When Zn4P6N12S in I-43m is calculated with PBEsol, the cell volume (Z = 2) is 546.7 Å³.
We ran r2SCAN+D3(BJ) on monoclinic Se6Ti2Zr in C2/m and found that its cell volume (18 atoms) is 427.8 Å³.
When rhombohedral O6Pb3Sn in R3 is calculated with r²SCAN, the cell volume (hexagonal axes, Z = 3) is 563.2 Å³.
When orthorhombic Co5MoRhW in Amm2 is calculated with PET-OMat-S (machine-learned potential), the cell volume is 192.7 Å³ and the number of atoms in the cell is 16.
When rhombohedral Ho2I2Si in R-3m is calculated with r2SCAN+rVV10, the cell volume (hexagonal axes, Z = 3) is 474.0 Å³.
We ran HSE06 on monoclinic Mg6Nb2Pb3Ti in C2/m and found that its cell volume is 486.3 Å³, its number of formula units Z is 2 and its volume per atom is 20.26 Å³.
We ran OFR2 on tetragonal AlMoTaW in I4/mmm and found that its cell volume is 256.4 Å³, its number of atoms in the cell is 16 and its volume per atom is 16.02 Å³.
We ran r²SCAN on ErPd3Zn2 in P63/mmc and found that its cell volume (12 atoms) is 199.0 Å³.
We ran r²SCAN on tetragonal BCu2Pt4Sc2 in I4/mmm and found that its cell volume (Z = 2) is 262.6 Å³ and its volume per atom is 14.59 Å³.
We ran PBEsol on wurtzite MgTe and found that its cell volume is 133.6 Å³ and its number of formula units Z is 2.
We ran r2SCAN+U on monoclinic CoLa3NiO8Sr in Pm and found that its cell volume (Z = 1) is 186.2 Å³.
When tetragonal AlLuMn in P4122 is calculated with PBE, the cell volume (Z = 4) is 213.1 Å³ and the volume per atom is 17.76 Å³.
When LaTcO5 in I41/amd is calculated with r²SCAN, the cell volume is 1005 Å³ and the number of atoms in the cell is 56.
When tetragonal ordered Ba0.75Ca0.25Mg in P4/mmm is calculated with r²SCAN, the cell volume (8 atoms) is 313.3 Å³ and the volume per atom is 39.16 Å³.
We ran HSE06 on InAsSe in Pnma and found that its cell volume (Z = 4) is 357.2 Å³.
When Zr8Ga3Co in P422 is calculated with TM, the cell volume (Z = 1) is 234.8 Å³ and the volume per atom is 19.57 Å³.
We ran r²SCAN on rhombohedral CaLi4Sb2 in R-3m and found that its cell volume (hexagonal axes) is 459.3 Å³, its number of atoms in the cell is 21 and its volume per atom is 21.87 Å³.
When antifluorite Li2Te is calculated with r²SCAN, the cell volume (12 atoms) is 274.6 Å³.
When CdCu2O3 in Cmmm is calculated with r²SCAN, the cell volume (12 atoms) is 138.9 Å³.
When triclinic HgMg3O6Zn2 in P1 is calculated with LDA, the cell volume is 149.2 Å³ and the number of formula units Z is 1.
When tetragonal AlLiMg2Te4 in I-42m is calculated with r²SCAN, the cell volume (Z = 2) is 513.0 Å³.
We ran PET-OMat-S (machine-learned potential) on cubic AlBa2O6Ta in Fm-3m and found that its cell volume is 522.4 Å³ and its number of formula units Z is 4.
When HfSSe in C2/m is calculated with rev-vdW-DF2, the cell volume is 284.8 Å³, the number of atoms in the cell is 12 and the volume per atom is 23.73 Å³.
When C10H15N3S8 in P1 is calculated with HSE06+D3, the cell volume (Z = 1) is 466.9 Å³.
When orthorhombic Fe6MnPt in Cmmm is calculated with PBE, the cell volume is 195.4 Å³, the number of atoms in the cell is 16 and the volume per atom is 12.22 Å³.
We ran r²SCAN on rhombohedral Hf2Ni9Ti in R-3m and found that its cell volume (hexagonal axes, Z = 3) is 438.8 Å³.
We ran SG4 on tetragonal Ce4Ge3Mn4Si in I4mm and found that its cell volume is 440.8 Å³ and its number of atoms in the cell is 24.
We ran PBE on rhombohedral Al2NbTi in R-3m and found that its cell volume (hexagonal axes, Z = 3) is 205.3 Å³.
When hexagonal ordered Ta0.5Nb0.5P in P-6 is calculated with r²SCAN, the cell volume (12 atoms) is 216.7 Å³.
We ran r2SCAN+rVV10 on Sn6PoSe5 in C2/m and found that its cell volume is 670.6 Å³ and its number of atoms in the cell is 24.
We ran PBE on rhombohedral BaCO3 in R3m and found that its cell volume (hexagonal axes, 15 atoms) is 234.9 Å³.
We ran WC on tetragonal CsK3N8V4 in P-4m2 and found that its cell volume is 280.0 Å³, its number of formula units Z is 1 and its volume per atom is 17.50 Å³.